{"formula": "VRhSe4", "sg": "Cm", "xc": "r²SCAN+rVV10", "energy above hull (E_hull) [meV atom⁻¹]": 23, "cohesion energy [eV/atom]": 4.28, "total density of states (TDOS) at E_F [per eV per atom]": 0.13, "bare Sommerfeld coefficient [mJ/(mol K²)]": 1.80, "D_calc [g/cm³]": 6.42}
{"formula": "Mg23La6C", "sg": "Fm-3m", "xc": "r2SCAN meta-GGA", "energy above hull (E_hull) [meV atom⁻¹]": 0.0, "cohesion energy [eV/atom]": 2.49, "total density of states (TDOS) at E_F [per eV per atom]": 0.75, "bare Sommerfeld coefficient [mJ/(mol K²)]": 52.8, "D_calc [g/cm³]": 3.03}